When AgTaWMo intermetallic [Pm, No. 6] is calculated with r2SCAN, the conventional cell volume (Z = 1) is 66.55 Å³.
When In4Se3S [P3m1] is calculated with LDA, the conventional cell volume is 216.7 Å³ and the number of formula units Z is 1.
We ran r2SCAN on La3Al2Si4 (lanthanum aluminum silicide) [C2/m, No. 12] and found that its conventional cell volume (Z = 2) is 406.6 Å³.
When C7H8Se [P21] is calculated with SCAN+rVV10, the conventional cell volume is 330.7 Å³, the number of formula units Z is 2 and the volume per atom is 10.33 Å³.
We ran PBEsol on Zr2Si (zirconium silicide) [I4/mcm, No. 140] and found that its conventional cell volume is 226.2 Å³, its number of formula units Z is 4 and its volume per atom is 18.85 Å³.
We ran r2SCAN+rVV10 on Sr5Bi2Te2 [P21] and found that its conventional cell volume is 1993 Å³ and its number of formula units Z is 6.
We ran r2SCAN on silver hollandite (Mn4AgO8) and found that its conventional cell volume is 266.8 Å³ and its number of formula units Z is 2.
When Ac3Cu3Bi4 [I-43d] is calculated with r2SCAN, the conventional cell volume is 1106 Å³, the number of atoms in the cell is 40 and the volume per atom is 27.64 Å³.
We ran r2SCAN on GaCuCl3Br [P1, No. 1] and found that its conventional cell volume is 158.0 Å³ and its number of atoms in the cell is 6.
We ran r2SCAN on LaPtSi [P-6m2] and found that its conventional cell volume (3 atoms) is 67.35 Å³.
We ran PBEsol on Ga2InPSb2 [I-4m2, No. 119] and found that its conventional cell volume (12 atoms) is 328.4 Å³.
When CaLi2SiO4 [Pmn21, No. 31] is calculated with r2SCAN, the conventional cell volume (16 atoms) is 170.4 Å³ and the volume per atom is 10.65 Å³.
When MgAl2PbO6 [R3] is calculated with HSE06, the conventional cell volume (hexagonal axes, Z = 3) is 298.5 Å³ and the volume per atom is 9.951 Å³.
When B5N4As [I-4, No. 82] is calculated with GFN1-xTB (tight binding), the conventional cell volume (Z = 2) is 145.0 Å³ and the volume per atom is 7.250 Å³.
When Sc3InN4 (scandium indium nitride) [Pm-3m, No. 221] is calculated with PET-OMAD-S (machine-learned potential), the conventional cell volume is 92.24 Å³, the number of formula units Z is 1 and the volume per atom is 11.53 Å³.
We ran r2SCAN on Na2PbMgO4 (sodium lead magnesium oxide) [P2/m, No. 10] and found that its conventional cell volume is 96.40 Å³ and its number of atoms in the cell is 8.
When CeTe (cerium telluride) [Fm-3m, No. 225] is calculated with r2SCAN, the conventional cell volume is 267.8 Å³ and the number of atoms in the cell is 8.